Simulation summary

Formula  Symmetry  Functional  Result
Cu$_{4}$FeSe$_{4}$  I$\bar{4}$2m, no. 121  r2SCAN  Cu 3d partial density of states at the Fermi level per eV per Cu atom 0.23; Fe 3d partial density of states at the Fermi level per eV per Fe atom 0.11; Se 4p partial density of states at the Fermi level per eV per Se atom 0.37
Sr$_{2}$Rh$_{3}$PtBi$_{4}$  P$\bar{4}$m2, no. 115  r2SCAN+rVV10  Sr 4d partial density of states at the Fermi level per eV per Sr atom 0.39; Rh 4d partial density of states at the Fermi level per eV per Rh atom 0.73; Pt 5d partial density of states at the Fermi level per eV per Pt atom 0.37; Bi 6s partial density of states at the Fermi level per eV per Bi atom 0.057; Bi 6p partial density of states at the Fermi level per eV per Bi atom 0.44
KRh$_{2}$Se$_{4}$  P2/m, no. 10  r2SCAN+rVV10  Rh 4d partial density of states at the Fermi level per eV per Rh atom 1.01; Se 4p partial density of states at the Fermi level per eV per Se atom 0.82
BiCu3O4  Pm-3n  r2SCAN+U  Bi 6s partial density of states at the Fermi level per eV per Bi atom 0.002; Bi 6p partial density of states at the Fermi level per eV per Bi atom 0.016; Cu 3d partial density of states at the Fermi level per eV per Cu atom 0.39; O 2p partial density of states at the Fermi level per eV per O atom 0.13
SrAg$_{2}$Sn$_{2}$  I4/mmm, no. 139  r2SCAN  Sr 4d partial density of states at the Fermi level per eV per Sr atom 0.42; Ag 4d partial density of states at the Fermi level per eV per Ag atom 0.057; Sn 5s partial density of states at the Fermi level per eV per Sn atom 0.080; Sn 5p partial density of states at the Fermi level per eV per Sn atom 0.47
Zr$_{4}$Mo$_{2}$In$_{3}$C$_{3}$  C2/c, no. 15  r2SCAN  Zr 4d partial density of states at the Fermi level per eV per Zr atom 0.48; Mo 4d partial density of states at the Fermi level per eV per Mo atom 0.74; In 5s partial density of states at the Fermi level per eV per In atom 0.013; In 5p partial density of states at the Fermi level per eV per In atom 0.14; C 2p partial density of states at the Fermi level per eV per C atom 0.065
PrCo2In  Pmma  r2SCAN  Pr 5d partial density of states at the Fermi level per eV per Pr atom 0.58; Co 3d partial density of states at the Fermi level per eV per Co atom 0.46; In 5s partial density of states at the Fermi level per eV per In atom 0.036; In 5p partial density of states at the Fermi level per eV per In atom 0.35
Ni$_{3}$In$_{4}$  C2/m, no. 12  r2SCAN  Ni 3d partial density of states at the Fermi level per eV per Ni atom 0.54; In 5s partial density of states at the Fermi level per eV per In atom 0.077; In 5p partial density of states at the Fermi level per eV per In atom 0.32
ScTiRhIr  F-43m  r2SCAN  Sc 3d partial density of states at the Fermi level per eV per Sc atom 0.32; Ti 3d partial density of states at the Fermi level per eV per Ti atom 1.03; Rh 4d partial density of states at the Fermi level per eV per Rh atom 0.89; Ir 5d partial density of states at the Fermi level per eV per Ir atom 0.47
Y$_{6}$Zn$_{5}$Ge  Cmmm, no. 65  r2SCAN  Y 4d partial density of states at the Fermi level per eV per Y atom 1.29; Zn 3d partial density of states at the Fermi level per eV per Zn atom 0.021; Ge 4s partial density of states at the Fermi level per eV per Ge atom 0.020; Ge 4p partial density of states at the Fermi level per eV per Ge atom 0.17
Y$_{2}$AlTe  Cmcm, no. 63  r2SCAN+rVV10  Y 4d partial density of states at the Fermi level per eV per Y atom 0.94; Al 3p partial density of states at the Fermi level per eV per Al atom 0.30; Te 5s partial density of states at the Fermi level per eV per Te atom 0.005; Te 5p partial density of states at the Fermi level per eV per Te atom 0.091
orthorhombic PdSe2  Pbca  r2SCAN+rVV10  Pd 4d partial density of states at the Fermi level per eV per Pd atom 0.045; Se 4p partial density of states at the Fermi level per eV per Se atom 0.034
BaSrNi4Sn2  P-6m2  r2SCAN  Ba 5d partial density of states at the Fermi level per eV per Ba atom 0.45; Sr 4d partial density of states at the Fermi level per eV per Sr atom 0.28; Ni 3d partial density of states at the Fermi level per eV per Ni atom 0.72; Sn 5s partial density of states at the Fermi level per eV per Sn atom 0.025; Sn 5p partial density of states at the Fermi level per eV per Sn atom 0.53
Ti2RhAu  P4/mmm  r2SCAN  Ti 3d partial density of states at the Fermi level per eV per Ti atom 0.96; Rh 4d partial density of states at the Fermi level per eV per Rh atom 0.38; Au 5d partial density of states at the Fermi level per eV per Au atom 0.14
Ba$_{2}$Mg$_{12}$Zn$_{5}$  R$\bar{3}$m, no. 166  r2SCAN  Ba 5d partial density of states at the Fermi level per eV per Ba atom 1.35; Zn 3d partial density of states at the Fermi level per eV per Zn atom 0.005
MgInGa6  Pmm2  r2SCAN  In 5s partial density of states at the Fermi level per eV per In atom 0.12; In 5p partial density of states at the Fermi level per eV per In atom 0.25; Ga 4s partial density of states at the Fermi level per eV per Ga atom 0.086; Ga 4p partial density of states at the Fermi level per eV per Ga atom 0.28
Ag2ReCl7  C2/c  r2SCAN+rVV10  Ag 4d partial density of states at the Fermi level per eV per Ag atom 0.33; Re 5d partial density of states at the Fermi level per eV per Re atom 0.73; Cl 3p partial density of states at the Fermi level per eV per Cl atom 0.22
Mg$_{3}$Pt$_{4}$Sn  I4/mmm, no. 139  r2SCAN  Pt 5d partial density of states at the Fermi level per eV per Pt atom 0.21; Sn 5s partial density of states at the Fermi level per eV per Sn atom 0.052; Sn 5p partial density of states at the Fermi level per eV per Sn atom 0.43
Dy$_{2}$Co$_{12}$P$_{7}$  P$\bar{6}$, no. 174  r2SCAN  Dy 5d partial density of states at the Fermi level per eV per Dy atom 0.30; Co 3d partial density of states at the Fermi level per eV per Co atom 0.37; P 3p partial density of states at the Fermi level per eV per P atom 0.17
Ni$_{2}$Rh$_{3}$Pt$_{4}$  C2/m, no. 12  r2SCAN  Ni 3d partial density of states at the Fermi level per eV per Ni atom 1.27; Rh 4d partial density of states at the Fermi level per eV per Rh atom 1.30; Pt 5d partial density of states at the Fermi level per eV per Pt atom 0.87
La$_{4}$Zn$_{2}$InAl  R$\bar{3}$m, no. 166  r2SCAN  La 5d partial density of states at the Fermi level per eV per La atom 1.41; La 4f partial density of states at the Fermi level per eV per La atom 0.12; Zn 3d partial density of states at the Fermi level per eV per Zn atom 0.014; In 5s partial density of states at the Fermi level per eV per In atom 0.045; In 5p partial density of states at the Fermi level per eV per In atom 0.48; Al 3p partial density of states at the Fermi level per eV per Al atom 0.60
Tl$_{3}$ScCr$_{2}$Se$_{6}$  C2/m, no. 12  r2SCAN  Tl 6s partial density of states at the Fermi level per eV per Tl atom 0.009; Tl 6p partial density of states at the Fermi level per eV per Tl atom 0.034; Sc 3d partial density of states at the Fermi level per eV per Sc atom 0.008; Cr 3d partial density of states at the Fermi level per eV per Cr atom 0.070; Se 4p partial density of states at the Fermi level per eV per Se atom 0.026
Y4NSe2S  P2/m  r2SCAN  Y 4d partial density of states at the Fermi level per eV per Y atom 0.59; N 2p partial density of states at the Fermi level per eV per N atom 0.062; Se 4p partial density of states at the Fermi level per eV per Se atom 0.076; S 3p partial density of states at the Fermi level per eV per S atom 0.056
Cu$_{2}$HgGeTe$_{3}$S  Cm, no. 8  r2SCAN+rVV10  S 3p partial density of states at the Fermi level per eV per S atom 0.015
Sc8MgZr2  C2/m  r2SCAN  Sc 3d partial density of states at the Fermi level per eV per Sc atom 1.03; Zr 4d partial density of states at the Fermi level per eV per Zr atom 0.88
YFe$_{2}$AsN  Cmcm, no. 63  r2SCAN  Y 4d partial density of states at the Fermi level per eV per Y atom 0.20; Fe 3d partial density of states at the Fermi level per eV per Fe atom 0.47; As 4s partial density of states at the Fermi level per eV per As atom 0.010; As 4p partial density of states at the Fermi level per eV per As atom 0.056; N 2p partial density of states at the Fermi level per eV per N atom 0.066
La$_{4}$CSe$_{3}$  P2/c, no. 13  r2SCAN+rVV10  La 5d partial density of states at the Fermi level per eV per La atom 0.63; La 4f partial density of states at the Fermi level per eV per La atom 0.094; C 2p partial density of states at the Fermi level per eV per C atom 0.096; Se 4p partial density of states at the Fermi level per eV per Se atom 0.057
Ba$_{2}$Zn$_{4}$SnSi$_{3}$  P$\bar{4}$m2, no. 115  r2SCAN  Ba 5d partial density of states at the Fermi level per eV per Ba atom 0.096; Zn 3d partial density of states at the Fermi level per eV per Zn atom 0.007; Sn 5s partial density of states at the Fermi level per eV per Sn atom 0.041; Sn 5p partial density of states at the Fermi level per eV per Sn atom 0.30; Si 3p partial density of states at the Fermi level per eV per Si atom 0.22
FeCo2Rh9  P4/mmm  r2SCAN  Fe 3d partial density of states at the Fermi level per eV per Fe atom 0.35; Co 3d partial density of states at the Fermi level per eV per Co atom 0.85; Rh 4d partial density of states at the Fermi level per eV per Rh atom 0.81
HfZrRh  P4/nmm, no. 129  r2SCAN  Hf 5d partial density of states at the Fermi level per eV per Hf atom 0.55; Zr 4d partial density of states at the Fermi level per eV per Zr atom 0.59; Rh 4d partial density of states at the Fermi level per eV per Rh atom 0.60
Y$_{2}$Pd$_{2}$In  P4/mbm, no. 127  r2SCAN  Y 4d partial density of states at the Fermi level per eV per Y atom 0.62; Pd 4d partial density of states at the Fermi level per eV per Pd atom 0.12; In 5s partial density of states at the Fermi level per eV per In atom 0.035; In 5p partial density of states at the Fermi level per eV per In atom 0.61
PrCu2Sn2  P4/nmm  r2SCAN  Pr 5d partial density of states at the Fermi level per eV per Pr atom 0.56; Cu 3d partial density of states at the Fermi level per eV per Cu atom 0.10; Sn 5s partial density of states at the Fermi level per eV per Sn atom 0.050; Sn 5p partial density of states at the Fermi level per eV per Sn atom 0.32